Formula, Space group, Case, Method, Calculated band gap [eV]
V2Pd, P4/nmm, at 2 GPa, HSE06, 0.0